DFT results

Within MACE-MPA-0 (machine-learned potential), Mn₂Zn₂S₃Te (space group Pm, No. 6) is found to have a formation energy of -0.45 eV per atom.
ZnBeS₂ (space group I4̄2d, No. 122) was studied in PBEsol, where its elastic Debye temperature equals 482.4 K.
Within r²SCAN+rVV10 with HSE06 band edges, the SiH/WS₂ vdW heterojunction (remark: this method failed a lab check: barrier for holes) is found to have a hole barrier from the lower sheet into the upper of -0.307 eV.
Zn₂Rh₇Ca₃ (space group R3̄m, No. 166) was studied in r2SCAN, where its field gradient Vzz (Zn) equals -8.07 ×10²¹ V/m², its field gradient's asymmetry (Zn) equals 0.00, its quadrupole coupling size (Zn) equals 23.8 MHz and its highest NQR line (Zn) equals 7.14 MHz.